First-principles data

* V5Ge3 (I4/mcm): r²SCAN0 (remark: in its own antiferromagnetic order) net moment per formula unit 0.00 μB
* SnFe6Ge2Si3 (P3m1): DFT (PBEsol) (remark: another spin order may be lower) net magnetic moment per f.u. 6.44 μB
* NiZnO2 (Fd-3m): r²SCAN+U magnetic moment 0.00 μB per formula unit
* Al4Ni5V (P4/mmm): DFT (r2SCAN) magnetic moment 0.00 μB/formula unit
* Rh2YB2 (I4/mmm): DFT (PBE) total spin moment 0.00 μB/formula unit
* ZnMnHg2S2Se2 (P1): M06-SX net magnetic moment per f.u. 0.00 μB
* BeTeO4 (I-4): hybrid DFT (HSE06) magnetic moment 0.00 μB/formula unit
* GaPd3 (Pnma): DFT (PBE) magnetic moment 0.00 μB per formula unit
* Na7Ca5O4 (R-3m): DFT (r2SCAN) net magnetisation 0.00 μB per formula unit
* Fe6Sc2Y (I41/amd): DFT (r2SCAN) net moment per formula unit 10.58 μB
* Pb4FeLi (I4/mcm): DFT (PBE) magnetic moment 0.00 μB/formula unit
* Np3HgRb2O12 (C2/m): DFT (r2SCAN) total magnetic moment per formula unit 1.00 μB
* Sc5PS4 (Immm): r²SCAN+rVV10 magnetic moment 0.00 μB per formula unit
* potassium tetraoxorhenate(VII) (KReO4) (I41/amd): DFT (r2SCAN) magnetic moment per formula unit 0.00 μB
* La3B2 (P21/m): DFT (r2SCAN) total spin moment 0.00 μB per formula unit
* Nb5Dy6S16 (Cm): DFT (r2SCAN) (remark: 4f moments left out) net moment 0.00 μB/formula unit
* NiPtCo4 (Pmm2): DFT (PBEsol) (remark: another spin order may be lower) magnetic moment 7.69 μB/formula unit
* AlIrSc (Pnma): DFT (r2SCAN) net magnetic moment per f.u. 0.00 μB
* BaPbO6H6 (P3): DFT (r2SCAN) total spin moment 0.00 μB per formula unit
* Sr2YSbO6 (P21/c): hybrid DFT (HSE06) total spin moment per formula unit 0.00 μB
* BeZn3Se4 (I-42m): r²SCAN+rVV10 net moment per formula unit 0.00 μB
* Cr(NH3)2HP2O7·3H2O (P-1): r²SCAN+U+rVV10 total spin moment 0.00 μB per formula unit
* AlNi6Ge (Fm-3m): DFT (r2SCAN) total magnetic moment 1.23 μB/formula unit
* ZnPd6Zr (P4/mmm): DFT (r2SCAN) magnetic moment 0.00 μB per formula unit